bcc Cr (110) contact on cubic TiNiSn (110) / r2SCAN+rVV10 with HSE06 band edges (remark: this method failed a lab check: a barrier's change between two metals on one substrate) / electron barrier: -0.05 eV / hole barrier: 0.64 eV
Cmcm ScSi(001) on R-3c AlF3(01-12) / r2SCAN+rVV10 with HSE06 band edges (remark: this method failed a lab check: a barrier's change between two metals on one substrate) / electron barrier: 1.89 eV / hole barrier: 8.86 eV
interface between Sc3Si5 and Si (111), with In segregated at the interface / r2SCAN with HSE06 band edges (remark: this method failed its lab check) / electron barrier: 0.38 eV / hole barrier: 0.74 eV
hexagonal Zn (0001) contact on trigonal CaI2 (0001) / r2SCAN+rVV10 with HSE06 band edges (remark: this method failed a lab check: a barrier's change between two metals on one substrate) / electron barrier: 1.28 eV / hole barrier: 3.00 eV
Gd3Si5 on Si(111), with segregated Sc / r2SCAN with HSE06 band edges (remark: this method failed its lab check; 4f levels left out) / electron barrier: 0.23 eV / hole barrier: 0.89 eV
cubic LaSn3 (110) contact on ferroelectric orthorhombic HfO2 (100) / r2SCAN+rVV10 with HSE06 band edges (remark: this method failed a lab check: a barrier's change between two metals on one substrate) / electron barrier: 1.37 eV / hole barrier: 4.67 eV
Si0.8Ti0.2O1.71N0.19/GaSb gate stack / r2SCAN with hybrid band edges (remark: a learned potential made the glass; this method failed its lab check) / electron barrier: 2.728 eV / hole barrier: 3.629 eV
interface between VGe2 and SiGe (110) / r2SCAN with HSE06 band edges / electron barrier: 0.73 eV / hole barrier: 0.31 eV
In (101) deposited on YVO4 (100) / r2SCAN+rVV10 with HSE06 band edges / electron barrier: 0.26 eV
orthorhombic Nb5B6 (010) contact on orthorhombic BaZnOS (010) / r2SCAN+rVV10 with HSE06 band edges (remark: this method failed a lab check: a barrier's change between two metals on one substrate) / electron barrier: 0.60 eV / hole barrier: 2.77 eV
δ-Ni2Si (001) contact on tetragonal MgF2 (100) / r2SCAN+rVV10 with HSE06 band edges (remark: this method failed a lab check: a barrier's change between two metals on one substrate) / electron barrier: 2.87 eV / hole barrier: 6.77 eV
cubic BaNbO3 (110) contact on cubic SiGe (110) / r2SCAN+rVV10 with HSE06 band edges (remark: this method failed a lab check: a barrier's change between two metals on one substrate) / electron barrier: 0.89 eV / hole barrier: 0.11 eV